Computed values

PBE+D3(BJ) gives a two-dimensional crystal of InNbP2Br2 (Pm, monoclinic) (2 layers) a cleavage energy of 0.35 J/m^2.
PBE+D3(BJ) predicts that a sheet of claudetite (As2O3) (P21/c) (1 layer) has a cleavage energy of 0.30 J/m^2.
rev-vdW-DF2 gives a two-dimensional crystal of Fe2PAsSe6 (Cm, monoclinic) (2 layers) (remark: doubtful) a cleavage energy of 0.37 J/m^2.
SCAN gives a two-dimensional crystal of GeBiSbTe4 (R3m, rhombohedral) (2 layers) (remark: doubtful: it includes the strain energy of another functional's geometry) a cleavage energy of 0.17 J/m^2.
PBE+D3(BJ) predicts that a two-dimensional crystal of BiIr2NbS8 (Pmn21, orthorhombic) (1 layer) has a cleavage energy of 0.44 J/m^2.
optB88-vdW gives a two-dimensional crystal of TaMoS4 (Cm, monoclinic) (2 layers) a cleavage energy of 0.49 J/m^2.
PBE+D3(BJ) predicts that a two-dimensional crystal of NbWSe4 (Cm, monoclinic) (2 layers) has a cleavage energy of 0.66 J/m^2.
PBE+D3(BJ) gives a sheet of HfTiS4 (P2/m) (2 layers) a cleavage energy of 0.47 J/m^2.